DFT results

1. Zn0.1875Mg0.8125S/GaAs0.625P0.375 on GaAs0.625P0.375(110): HSE06 + SOC (remark: this method failed a lab check: barrier for electrons) conduction-band offset (GaAs₀.₆₂₅P₀.₃₇₅ minus Zn₀.₁₈₇₅Mg₀.₈₁₂₅S) -0.117 eV
2. In0.875Ga0.125As0.625P0.375/InP on InP(001): HSE06 + SOC conduction-band offset (InP minus In₀.₈₇₅Ga₀.₁₂₅As₀.₆₂₅P₀.₃₇₅) 0.296 eV, valence-band offset (In₀.₈₇₅Ga₀.₁₂₅As₀.₆₂₅P₀.₃₇₅ minus InP) 0.359 eV, calculated band gap Eg of In₀.₈₇₅Ga₀.₁₂₅As₀.₆₂₅P₀.₃₇₅ 0.729 eV, calculated band gap Eg of InP 1.384 eV